Simulation summary

| formula | space group | method | remark | result |
|---|---|---|---|---|
| K2SeBr2Cl4 | I4/m | r²SCAN+rVV10 | - | conventional cell volume 496.4 Å³; number of atoms in the cell 18 |
| Al₂PAs | P4̄m2 | GGA-PBEsol | - | volume of the unit cell 86.61 Å³; number of formula units Z 1; volume per atom 21.65 Å³ |
| calcium peroxide (CaO₂) | Immm | HSE | - | unit-cell volume (Z = 2) 76.57 Å³ |
| La₂MgScNi₄Ga₄ | C2/m | r²SCAN | - | volume of the unit cell (Z = 2) 437.8 Å³ |
| KNbO₂ | R3m | vdW-DF-cx | - | conventional cell volume (hexagonal axes) 151.3 Å³; number of formula units Z 3 |
| C₁₁H₂₄BrNO₂ | P1̄ | r²SCAN+rVV10 | - | cell volume V 659.1 Å³; number of atoms in the cell 78 |
| WRe₂S₆ | P6̄m2 | BEEF-vdW | - | unit cell volume (9 atoms) 183.2 Å³ |
| HgZn₇SeS₇ | Pm | Stillinger-Weber (force field) | - | unit cell volume 334.9 Å³; number of atoms in the cell 16 |
| TiWCN | Pmn2₁ | r²SCAN | - | volume of the unit cell 81.09 Å³; number of atoms in the cell 8 |
| Ba₂MgSn₆ | P3̄m1 | GGA-PBEsol | - | conventional cell volume (Z = 1) 262.8 Å³; volume per atom 29.20 Å³ |
| SrSnNb₂O₆ | P4/mmm | MACE-MPA-0 (machine-learned potential) | - | unit cell volume (Z = 1) 137.1 Å³; volume per atom 13.71 Å³ |
| TaGe | P6₃/mmc | r²SCAN | - | volume of the conventional unit cell (4 atoms) 67.06 Å³ |
| YScAlN3 | Imm2 | LDA | - | unit-cell volume (12 atoms) 134.4 Å³ |
| Cd₃SSe₂ | Imm2 | Stillinger-Weber (force field) | - | volume of the unit cell 320.4 Å³; number of formula units Z 2 |
| GeSi₂ | Imma | PET-MAD-S 1.6 (machine-learned potential) | - | unit cell volume (Z = 4) 251.6 Å³ |
| MoB₂O₆ | Pmn2₁ | r²SCAN | - | unit cell volume 220.9 Å³; number of atoms in the cell 18 |
| Rb₂GeAs₂ | Ibam | r²SCAN | - | cell volume V 675.7 Å³; number of formula units Z 4 |
| PtAs2 | Pa-3 | r²SCAN | - | unit cell volume (Z = 4) 217.0 Å³ |
| NbVCrFe | F4̄3m | r²SCAN | - | unit-cell volume 222.1 Å³; number of atoms in the cell 16 |
| PdTeSe | C2/m | GGA-PBE | - | unit cell volume 273.3 Å³; number of formula units Z 4; volume per atom 22.78 Å³ |
| ZnGeO₂ | Pca2₁ | r²SCAN | - | volume of the unit cell 235.4 Å³; number of atoms in the cell 16 |
| Al5P4Sb | R3m | GFN1-xTB (tight binding) | - | volume of the conventional unit cell (hexagonal axes) 661.2 Å³; number of formula units Z 3 |
| BeMgCd₂Te₂Se₂ | Cmm2 | GGA-PBEsol | - | volume of the conventional unit cell (Z = 2) 437.2 Å³ |
| AgGaSn₂ | P4/mmm | WC | - | conventional cell volume (4 atoms) 88.73 Å³; volume per atom 22.18 Å³ |
| In₄CN₂O | I4̄2m | GGA-PBEsol | - | volume of the unit cell 254.1 Å³; number of atoms in the cell 16; volume per atom 15.88 Å³ |
| Y₂AgCu | P4/mmm | GGA-PBEsol | - | volume of the unit cell 86.59 Å³; number of formula units Z 1 |
| Zn₂STe | R3m | GGA-PBEsol | - | cell volume (hexagonal axes) 281.7 Å³; number of formula units Z 3; volume per atom 23.48 Å³ |
| Mg₅HfRh₆ | Cmmm | r²SCAN | - | conventional cell volume 362.9 Å³; number of formula units Z 2 |
| Zr₂ZnN | Cmcm | PET-OMAD-S (machine-learned potential) | - | unit cell volume (16 atoms) 243.2 Å³ |
| Ta₃Ru₂CN₄ | P3m1 | HSE12s | - | conventional cell volume (Z = 1) 106.7 Å³; volume per atom 10.67 Å³ |
| V₆WO₁₂ | R3̄ | HSEsol | - | volume of the unit cell (hexagonal axes) 562.7 Å³; number of formula units Z 3 |
| cobalt metagermanate (CoGeO₃) | Cmcm | GGA-PBEsol | not the ground state | unit-cell volume 188.5 Å³; number of formula units Z 4 |